When Ni$_2$PdSb$_6$ (P$\bar{3}$1m, no. 162) is calculated with r2SCAN meta-GGA, the energy of formation is -0.22 eV per atom. When AgScZrS4 (Imma) is calculated with r2SCAN meta-GGA, the energy of formation is -1.62 eV per atom. We ran r2SCAN meta-GGA on Rh$_8$InSb$_2$ (Immm, no. 71) and found that its energy of formation is -0.22 eV per atom. When Na$_6$AtBr$_5$ (C2/m, no. 12) is calculated with r2SCAN+rVV10, the energy of formation is -1.69 eV per atom.